{"formula": "Sc3Te4Cl", "sg": "C2/m, no. 12", "xc": "r²SCAN+rVV10", "volume of the conventional unit cell [Å³]": 503.0, "number of atoms in the cell": 16}
{"formula": "Mg7Fe4O8(OH)10", "sg": "P-3m1", "xc": "r²SCAN+rVV10", "unit cell volume [Å³]": 352.2, "number of formula units Z": 1}
{"formula": "Na2NiFe2O5", "sg": "P2_1/m, no. 11", "xc": "r²SCAN+U", "conventional cell volume [Å³]": 206.6, "number of atoms in the cell": 20}
{"formula": "zirconium germanate (ZrGeO4)", "sg": "I4_1/a, no. 88", "xc": "SCAN", "unit cell volume [Å³]": 251.5, "number of formula units Z": 4}